Computed values

| formula | space group | case | theory | CO adsorption energy (HSE06+D4) [eV] |
|---|---|---|---|---|
| CuPt-ordered In<sub>0.5</sub>Ga<sub>0.5</sub>P | R3m | (11-20)-oriented surface | the study of adsorption in HSE06+D4 (starting from r2SCAN's structures) | -0.42 |